Computed values

Compound & Space group & Functional & Remark & Result \\
\hline
rhombohedral LaAuCu$_{2}$ & R3m & DFT-PBEsol & - & unit cell volume (hexagonal axes, Z = 3) 235.2 Å³; volume per atom 19.60 Å³ \\
monoclinic CaAg$_{7}$(P$_{2}$O$_{7}$)$_{4}$ & C2 & DFT (r2SCAN) & - & unit cell volume 1119 Å³; number of formula units Z 2 \\
orthorhombic YAlO$_{3}$ & Imma & DFT-PBEsol & - & unit cell volume (20 atoms) 202.4 Å³ \\
β-HgS & - & hybrid DFT (HSE06) & - & conventional cell volume 208.4 Å³; number of formula units Z 4; volume per atom 26.05 Å³ \\
monoclinic In$_{3}$Cu$_{5}$O$_{4}$ & C2/m & vdW-DF-cx & - & conventional cell volume (Z = 2) 376.8 Å³ \\
orthorhombic Sb$_{2}$S & Cmce & DFT-PBEsol & - & volume of the conventional unit cell (Z = 8) 591.5 Å³ \\
Ta4MoOs3 & Im-3m & DFT-PBE & - & cell volume V (16 atoms) 260.8 Å³; volume per atom 16.30 Å³ \\
tetragonal SnCuO$_{2}$ & P4mm & PBE+D3(BJ) & - & cell volume (Z = 1) 61.31 Å³; volume per atom 15.33 Å³ \\
hexagonal PtCu$_{6}$In & P-6m2 & PET-OMat-S (machine-learned potential) & - & volume of the unit cell 107.9 Å³; number of atoms in the cell 8 \\
tetragonal IrRh$_{3}$Co$_{4}$Al$_{8}$ & P4/mmm & DFT (r2SCAN) & doubtful & cell volume (Z = 1) 199.0 Å³ \\
cubic Ge$_{4}$TeS$_{3}$ & Pm-3m & PET-MAD-S 1.6 (machine-learned potential) & - & unit cell volume 175.1 Å³; number of formula units Z 1 \\
tetragonal Zr$_{5}$S$_{4}$ & I4/m & PET-OMat-S (machine-learned potential) & - & unit cell volume (18 atoms) 367.2 Å³ \\
tetragonal AlGa$_{2}$Sb$_{3}$ & I-4m2 & CHGNet 0.3.0 (machine-learned potential) & - & volume of the conventional unit cell (12 atoms) 358.0 Å³; volume per atom 29.83 Å³ \\
HfS$_{6}$TiZr & P3m1 & MACE-MPA-0 (machine-learned potential) & - & unit cell volume 158.9 Å³; number of formula units Z 1; volume per atom 17.65 Å³ \\
cubic TiV$_{2}$Mo & Fm-3m & MACE-MPA-0 (machine-learned potential) & - & unit cell volume 235.5 Å³; number of atoms in the cell 16; volume per atom 14.72 Å³ \\
orthorhombic In$_{3}$AlSbAs$_{3}$ & Amm2 & hybrid DFT (HSE06) & - & unit cell volume 457.5 Å³; number of formula units Z 2 \\
D03 Fe$_{3}$Si & - & rMS-RPBEl & - & cell volume V 172.6 Å³; number of formula units Z 4 \\
tetragonal BaPd$_{2}$AsSb & I4/mmm & DFT-PBEsol & - & unit cell volume (20 atoms) 444.0 Å³ \\
Sr2HfBiO6 & R3 & SevenNet-l3i5 (machine-learned potential) & - & cell volume V (hexagonal axes, 30 atoms) 453.2 Å³ \\
hexagonal MgAg$_{2}$Zn$_{3}$ & P6/mmm & rev-vdW-DF2 & - & unit cell volume 103.7 Å³; number of formula units Z 1 \\
MgZnO2 & P4/mmm & rigid-ion Morse (force field) & - & unit-cell volume 37.16 Å³; number of formula units Z 1 \\
tetragonal WFePt$_{4}$ & P4/mmm & DFT (r2SCAN) & - & volume of the conventional unit cell 89.10 Å³; number of atoms in the cell 6 \\
orthorhombic YCoB$_{2}$ & Pnma & DFT (r2SCAN) & - & unit cell volume (16 atoms) 183.5 Å³ \\
orthorhombic SrBi$_{2}$S$_{4}$ & Pnma & r2SCAN+rVV10 & - & cell volume V (28 atoms) 719.3 Å³ \\
rhombohedral ScLuO$_{3}$ & R-3c & DFT (r2SCAN) & - & unit cell volume (hexagonal axes, Z = 6) 402.6 Å³; volume per atom 13.42 Å³ \\
Pt & Fm-3m & GFN1-xTB (tight binding) & - & volume of the unit cell 69.25 Å³; number of atoms in the cell 4 \\
monoclinic Ca$_{2}$Br$_{3}$Cl & Pm & DFT-PBEsol & - & unit-cell volume 184.7 Å³; number of formula units Z 1 \\
MgYCu4 & F-43m & DFT (r2SCAN) & - & cell volume V 368.4 Å³; number of atoms in the cell 24 \\
orthorhombic Pd$_{2}$B & Pnnm & DFT-PBEsol & - & unit cell volume 74.45 Å³; number of atoms in the cell 6; volume per atom 12.41 Å³ \\
hexagonal WNiP$_{2}$ & P6$_{3}$/mmc & DFT (r2SCAN) & - & unit cell volume (Z = 2) 107.4 Å³; volume per atom 13.42 Å³ \\
U4BC3 & C2/m & DFT (r2SCAN) & - & unit cell volume (32 atoms) 457.3 Å³; volume per atom 14.29 Å³ \\
K2MgZnF6 & Fm-3m & WC & - & unit cell volume 526.6 Å³; number of formula units Z 4 \\